Simulation summary

rhombohedral Sr3Sc4O9 (space group #146)
functional: DFT (r2SCAN)
remark: signs depend on the cell's orientation
piezoelectric constant d11: -0.6 pC/N
piezoelectric constant d14: 5.2 pC/N
piezoelectric constant d15: -3.4 pC/N
piezoelectric constant d22: 0.2 pC/N
piezoelectric constant d31: 2.2 pC/N
piezoelectric constant d33: -13.2 pC/N

orthorhombic Mg3MnN3 (space group #63), O atom occupying a N lattice site (O_N) (6-fold site), 1-in-12 replacement
functional: r²SCAN+rVV10
calculated largest Eg near the Fermi energy: 0.416 eV
calculated HOMO-LUMO energy gap ΔEHL: 0.416 eV

monoclinic Er5O4(SeO3)2Cl3 (space group #12)
functional: hybrid DFT (HSE06)
remark: 4f levels left out
calculated bandgap: 5.42 eV

triclinic Ba2Se3S (space group #1), neutral Se vacancy (V_Se) (site 2 of 3), 36-atom supercell
functional: DFT (r2SCAN)
mean outward displacement of first-shell atoms from the defect site: -0.793 Å
greatest distance moved by any host atom: 0.801 Å

orthorhombic MgSeO4 (space group #62), F atom occupying an O lattice site (F_O), defect on 8d at 0.12, 0.05, 0.33, atomic chemical potentials from the phases the material would decompose to
functional: r²SCAN with HSE06 band edges
energy of formation for net charge +1 with the electron chemical potential at the VBM: -0.77 eV
energy of formation for net charge 0 with the electron chemical potential at the VBM: 2.17 eV
energy of formation for net charge -1 with the electron chemical potential at the VBM: 4.81 eV

La4Y5 (space group I4/mmm)
functional: DFT (r2SCAN)
shear modulus G: 21.5 GPa
Young's modulus: 52.2 GPa
Poisson's ratio (μ): 0.22
ρ_calc: 5.14 g/cm3
bulk modulus B: 30.5 GPa
AU: 1.4

monoclinic InRhBr6 (space group #5)
functional: r²SCAN+rVV10 shifted to the HSE06 gap
RI (long-wavelength limit): 2.19
ion-clamped dielectric constant: 4.79
optical constant n at 589 nm: 2.31
double refraction at long wavelengths: 0.071
589 nm birefringence: 0.090
Abbe number: 11

trigonal Sn5ZnSe3Te3 (space group #156)
functional: PET-MAD-S 1.6 (machine-learned potential)
formation enthalpy: -0.19 eV/atom

orthorhombic Tb6InSi2 (110) (space group #71)
functional: DFT (r2SCAN)
γ_surf: 1.16 J m-2

SrAuZn3 (space group I4mm)
functional: DFT (r2SCAN)
average QTAIM atomic volume of Sr: 19.0 Å3
average QTAIM atomic volume of Au: 28.5 Å3
average QTAIM atomic volume of Zn: 18.5 Å3

Ge/Hg0.1875Zn0.1875Mg0.625S0.625Se0.375 on GaAs(110)
functional: HSE06 + spin-orbit coupling
remark: this method failed a lab check: barrier for electrons
conduction band offset ΔEc (positive if lower in Ge): -0.140 eV

monoclinic Tl2ThI2Br4 (space group #12)
functional: r²SCAN shifted to the HSE06 gap + spin-orbit coupling
refractive index at 589 nm for light polarized along b: 2.14
refractive index at 589 nm normal to the bc plane: 2.17
refractive index for 589 nm light polarised parallel to the c-axis: 2.19